Simulation summary

According to r2SCAN+rVV10, Ge23Si37Te40 glass (remark: a learned potential made the glass) has a harmonic cV at 500 K of 0.308 kJ/(kg K) and a harmonic cV at 600 K of 0.311 kJ/(kg K).
According to r2SCAN+rVV10, Si0.85B0.15OxNy glass (N/(N+O) = 0.85) (remark: a learned potential made the glass) has a harmonic cV at 500 K of 0.988 kJ/(kg K) and a harmonic cV at 600 K of 1.07 kJ/(kg K).
At the r2SCAN+rVV10 level, amorphous Si67H20C13 at 2.402 g/cm³ (remark: a learned potential made the glass; the alloy has partly unmixed) shows a harmonic cV at 500 K of 0.965 kJ/(kg K) and a harmonic cV at 600 K of 1.01 kJ/(kg K).
According to r2SCAN+rVV10, Ge0.3P0.1Se0.2S0.4 glass (remark: a learned potential made the glass) has a harmonic cV at 500 K of 0.447 kJ/(kg K) and a harmonic cV at 600 K of 0.453 kJ/(kg K).
According to r2SCAN+rVV10, Ga25Ge40Se35 glass (remark: a learned potential made the glass) has a harmonic cV at 100 K of 0.220 kJ/(kg K), a harmonic cV at 150 K of 0.272 kJ/(kg K), a harmonic cV at 200 K of 0.296 kJ/(kg K), a harmonic cV at 250 K of 0.310 kJ/(kg K), a harmonic cV at 300 K of 0.317 kJ/(kg K) and a harmonic cV at 400 K of 0.325 kJ/(kg K).
According to r2SCAN+rVV10, Hf0.7Nb0.3O2.15 glass (remark: a learned potential made the glass) has a harmonic cV at 100 K of 0.130 kJ/(kg K), a harmonic cV at 150 K of 0.196 kJ/(kg K), a harmonic cV at 200 K of 0.247 kJ/(kg K), a harmonic cV at 250 K of 0.286 kJ/(kg K), a harmonic cV at 300 K of 0.315 kJ/(kg K) and a harmonic cV at 400 K of 0.352 kJ/(kg K).
According to r2SCAN+rVV10, amorphous Ta68Hf32 oxide (remark: a learned potential made the glass) has a harmonic cV at 500 K of 0.337 kJ/(kg K) and a harmonic cV at 600 K of 0.350 kJ/(kg K).
At the r2SCAN+rVV10 level, Sn0.62In0.26Zn0.12O1.75 glass (remark: a learned potential made the glass) shows a harmonic cV at 100 K of 0.164 kJ/(kg K), a harmonic cV at 150 K of 0.241 kJ/(kg K), a harmonic cV at 200 K of 0.301 kJ/(kg K), a harmonic cV at 250 K of 0.345 kJ/(kg K), a harmonic cV at 300 K of 0.378 kJ/(kg K) and a harmonic cV at 400 K of 0.419 kJ/(kg K).
At the r2SCAN+rVV10 level, Si0.74B0.21Zr0.05O1.895 glass (remark: a learned potential made the glass; the cells have voids) shows a harmonic cV at 500 K of 0.961 kJ/(kg K) and a harmonic cV at 600 K of 1.03 kJ/(kg K).